Within r2SCAN, Ir1 Ru1 in Pmmn, No. 59 is found to have a wavelength of the reflectance dip of 650 nm and a reflectivity at the bottom of the spectral dip of 64 %.

Within r2SCAN, C1 Mg1 Sc3 in Pm-3m, No. 221 is found to have a wavelength of the reflectance dip of 480 nm and a reflectivity at the bottom of the spectral dip of 47 %.

As1 C2 Sn1 Ti4 in P-6m2, No. 187 was studied in r2SCAN, where its wavelength of the reflectance dip equals 450 nm and its reflectivity at the bottom of the spectral dip equals 43 %.

Within r2SCAN, Y3ScZn4 in R-3m is found to have a wavelength of the reflectance dip of 480 nm and a reflectivity at the bottom of the spectral dip of 46 %.